Hf$_{3}$Lu$_{2}$ (P2$_{1}$/m, monoclinic), (0 0 1)-oriented surface by DFT-r2SCAN => specific surface energy 1.56 J/m2
Au$_{5}$NiZn$_{6}$ (Immm, orthorhombic) by DFT-r2SCAN => wavelength of the dip in reflectivity 530 nm, reflectivity at the dip 58 %
zirconium trisulphide (Cmcm, orthorhombic), H$_{\mathrm{i}}$, in the growth that favours it most by r2SCAN+rVV10 with HSE06 band edges (remark: further charges may be stable) => ΔH$_{f}$ (E$_{F}$ = E$_{VBM}$ + E$_{g}$/2) 1.40 eV
Fe$_{6}$SiSn (P4/mmm, tetragonal), +1.2% uniaxial strain along [110] by DFT-PBEsol => lattice constant a 3.985 angstrom, unit-cell edge length c 5.990 angstrom, crystal density 8.412 g/cc, mean nearest-neighbour distance 2.456 angstrom, minimum distance from Fe to its nearest neighbors 2.417 angstrom, maximum first-shell Fe–neighbour separation r$_{max}$ 2.995 angstrom
CrNa$_{3}$Sc$_{3}$Te$_{8}$ (R$\bar{3}$m, rhombohedral) by r2SCAN+rVV10 => absolute value of the spin moment μ$_{S}$ at the Cr site (SOC included) 3.16 μ_B, total spin magnetic moment with spin-orbit coupling 2.83 μB per formula unit
Cr$_{2}$InO$_{8}$Tl (P$\bar{3}$m1, trigonal) by DFT-r2SCAN => calculated bandgap energy 3.04 eV
ScHf2Mn9 (P1) by DFT-r2SCAN => calculated bandgap energy 0.00 eV
Ag$_{2}$BGaS$_{4}$ (I$\bar{4}$, tetragonal) by DFT-r2SCAN => large-polaron binding energy for holes 32 meV, binding energy E$_{b}$ of the Frohlich electron polaron 15 meV
NiAgZn6 (P4/mmm) by DFT-r2SCAN => formation enthalpy -0.08 eV atom⁻¹
rock-salt caesium hydride by r2SCAN+rVV10 => mass-specific isochoric heat capacity at 298 K 0.293 J g⁻¹ K⁻¹
FeCoAl2 (Pmma) by DFT-r2SCAN => slope of ln(magnetic moment) vs. ln(volume) 3.43, bulk modulus under hydrostatic loading 138 GPa
Mo3Co2Ni (P-6m2), on the lattice of Mo3Ru2Ni by DFT-HSE06 => calculated bandgap energy 0.00 eV